Simulation summary

Formula  Space group  System  Functional  Remark  Result
Ni-Ag-Zn compound NiAgZn6  P4/mmm  -  r²SCAN  -  incompressibility 116 GPa
HgZnSeS  I2_12_12_1  -  r²SCAN  -  formation energy per atom -0.56 eV/atom
RbBeSnCl5 (rubidium beryllium tin chloride)  C2/c  -  HSE06  -  calculated Eg^dir 3.81 eV; calculated Eg^SOC 3.50 eV; calculated SOC-corrected minimum direct gap 3.75 eV
Cu2Mn3O8 (copper manganese oxide)  C2/m  -  r²SCAN  -  incompressibility 161 GPa
BaPtZnSn2  P4/nmm  -  r²SCAN  -  incompressibility 68 GPa
LiGaP2Se6  P-31c  -  r2SCAN+rVV10 shifted to the HSE06 gap  -  long-wavelength refractive index 2.77; high-frequency dielectric constant ε∞ 7.67; refractive index at 589 nm 3.10; static electronic birefringence 0.443; 589 nm birefringence 0.645; photon energy at which the direct absorption coefficient reaches 1 μm⁻¹ 2.31 eV
Co3MoN4  P-43m  double counting: fixed, bands: r2scan, kelvin: 600  r2SCAN+DMFT at 600 K with no U on the anions and a fixed double counting  -  smaller of the magnetic-ion shares of the valence and conduction band edge states in DMFT, taken as 0 when no gap exists or a wide band sets it 0.00 %
SrCuSb (strontium copper antimonide)  P6_3/mmc  Li-on-Sr substitution (Li_Sr)  HSE06  -  acceptor level (0/−1) above Ev 0.00 eV; acceptor level (0/−1) below Ec 0.40 eV
Ni-Cu-Al compound Ni2CuAl4  R-3m  (11-20) slab, 6.1 Å thick film  optB88-vdW  doubtful: it includes the strain energy of another functional's geometry  surface formation energy 1.59 J m-2
rhombohedral alumina (01-12)/quartz-type aluminum arsenate (01-12) heterointerface  -  -  r2SCAN+rVV10 with HSE06 band edges  -  valence-band offset (Al2O3 minus AlAsO4) 0.66 eV; conduction-band offset (Al2O3 minus AlAsO4) 2.63 eV
MnSn4  I4/mmm  (116) surface  r2SCAN+rVV10  -  surface formation energy 0.81 J m-2
Bi2S6O21  P-1  Cl on O's site, site 2i at 0.23 0.7 0.03, in the growth that favours it most  r2SCAN with HSE06 band edges  -  formation energy ΔEf with the Fermi level at the center of the bandgap 1.90 eV